InSiSe3 (R-3, no. 148) by rev-vdW-DF2 -> unit cell volume (hexagonal axes, 30 atoms) 753.3 Å³
In4Ba5Te4S7 (Imm2, no. 44) by HSE06 -> unit cell volume 1290 Å³, number of formula units Z 2
Al by PET-MAD-S 1.6 (machine-learned potential) -> unit cell volume (4 atoms) 63.72 Å³, volume per atom 15.93 Å³
orthorhombic ZnGeN2 by BLYP -> unit cell volume 194.4 Å³, number of atoms in the cell 16